Within PBEsol, Li₂In₂SiS₆ [Cc, #9] is found to have a conventional cell volume of 951.3 Å³ and a number of atoms in the cell of 44.
Th₃Ga [Cmcm, #63] was studied in PBE, where its conventional cell volume (16 atoms) equals 473.4 Å³.
Within r2SCAN, Cu2HgSnTe2I2 [Pmma] is found to have a conventional cell volume of 502.7 Å³ and a number of formula units Z of 2.
Ir₃Ni₂Si₁₀ [I4/mmm, #139] was studied in LAK, where its conventional cell volume equals 434.6 Å³ and its number of formula units Z equals 2.